Q: What does r²SCAN+rVV10 give for the P63/mmc WS2(0001)/P-3m1 La2O2S(0001) interface?
A: The work of separation is 0.38 J/m², the shortest distance across is 3.01 Å and the interface dipole is 0.20 eV.